When triclinic SiNOF5 (100) in P1 is calculated with r2SCAN+rVV10, the surface formation energy is 0.2 J/m^2. We ran r2SCAN meta-GGA on the (001) surface of CaLaRu2Ge2 in Pmma and found that its surface formation energy is 0.4 J/m^2. When tetragonal MnFe8 (101) in I4/mmm is calculated with r2SCAN meta-GGA, the surface formation energy is 2.3 J/m^2. When the (102) surface of ZrCuSiAs-type LaZnAsO in P4/nmm (ending in ZnO over As) is calculated with r2SCAN meta-GGA, the surface formation energy is 0.7 J/m^2. When trigonal Ti3TaAl2C2 (11-20) in P3m1 (t_film = 7.6 Å) is calculated with DFT (PBEsol), the surface formation energy is 2.8 J/m^2. When monoclinic BaSr4O5 (010) in C2/m (t_film = 7.3 Å) is calculated with DFT (PBEsol), the surface formation energy is 1.0 J/m^2. When rhombohedral Sc2Zn16Ge (10-10) in R3m is calculated with r2SCAN meta-GGA, the surface formation energy is 1.1 J/m^2. When cubic double perovskite Ba2CaMoO6 (111) is calculated with r2SCAN meta-GGA, the surface formation energy is 1.1 J/m^2. We ran HSE06 hybrid DFT on the (110) surface of Ti3NbRu4 in P4/mmm (8.7 Å film) (remark: doubtful: it includes the strain energy of another functional's geometry) and found that its surface formation energy is 2.7 J/m^2. When orthorhombic YPdSi (001) in Pmmn (Pd-terminated, with Si and Y beneath) is calculated with r2SCAN meta-GGA, the surface formation energy is 1.7 J/m^2. When orthorhombic LiSr4SiS4 (010) in Pban is calculated with r2SCAN meta-GGA, the surface formation energy is 0.4 J/m^2. We ran r2SCAN meta-GGA on the (001) surface of Nb3BeC in Cmcm and found that its surface formation energy is 2.9 J/m^2. When the (10-10) surface of Rb2LiCrBr6 in P-3m1 (12.6 Å film) is calculated with r2SCAN meta-GGA, the surface formation energy is 0.1 J/m^2. When tetragonal Rb2CuBr5 (112) in I4mm is calculated with r2SCAN+rVV10 (remark: may be polar), the surface formation energy is 0.2 J/m^2. We ran r2SCAN+rVV10 on the (10-17) surface of Pb2SeS in R-3m and found that its surface formation energy is 0.5 J/m^2. We ran r2SCAN meta-GGA on the (111) surface of YPdAg in Pmma and found that its surface formation energy is 0.9 J/m^2. When cubic LiTaRuSi (110) in F-43m (t_film = 19.1 Å) is calculated with r2SCAN+SOC, the surface formation energy is 2.3 J/m^2. When trigonal TiIr3Al2 (10-13) in P-3m1 is calculated with r2SCAN meta-GGA, the surface formation energy is 1.8 J/m^2. When orthorhombic Cs2AgNbSe4 (012) in Fddd is calculated with r2SCAN+rVV10, the surface formation energy is 0.2 J/m^2. When trigonal AgSn2Te3 (01-11) in P-3m1 is calculated with r2SCAN+rVV10, the surface formation energy is 0.5 J/m^2. When defect chalcopyrite CdAl2Te4 (101) is calculated with r2SCAN meta-GGA, the surface formation energy is 0.5 J/m^2. We ran SevenNet-l3i5 (machine-learned potential) on orthorhombic CaNiSi2 (001) in Cmcm (t_film = 3.9 Å) and found that its surface formation energy is 1.1 J/m^2. When monoclinic Al2Si2O7 (110) in C2/c (terminated by O (out of SiO), with Si (out of SiO) and O beneath) is calculated with r2SCAN meta-GGA, the surface formation energy is 1.6 J/m^2. When monoclinic Cd2Si2AsP3 (30-1) in C2 is calculated with r2SCAN meta-GGA, the surface formation energy is 0.8 J/m^2. We ran BEEF-vdW on the (11-20) surface of V2RhC in R3m (7.1 Å film) (remark: doubtful: it includes the strain energy of another functional's geometry) and found that its surface formation energy is 2.8 J/m^2. We ran PET-OMAD-S (machine-learned potential) on tetragonal LaRu2SiAs (100) in I4mm (t_film = 12.6 Å) and found that its surface formation energy is 1.8 J/m^2. We ran r2SCAN meta-GGA on tetragonal Al2GeTe (101) in I-42d (remark: may be polar) and found that its surface formation energy is 0.8 J/m^2. When hexagonal TmAl2Ge2 (10-12) in P6_3/mmc is calculated with r2SCAN meta-GGA, the surface formation energy is 0.9 J/m^2. When rhombohedral YVNi2Sn2 (01-12) in R3m (NM calculation) is calculated with r2SCAN meta-GGA (remark: may be polar), the surface formation energy is 1.6 J/m^2. When cubic K4NbB3N6 (321) in Im-3m is calculated with r2SCAN meta-GGA (remark: perhaps lowered by a distortion), the surface formation energy is 0.2 J/m^2. When monoclinic NbSbO5 (001) in C2/c is calculated with r2SCAN+rVV10, the surface formation energy is 1.2 J/m^2. When hexagonal Mg8ZnN6 (21-30) in P6_3/mcm is calculated with r2SCAN meta-GGA, the surface formation energy is 1.5 J/m^2.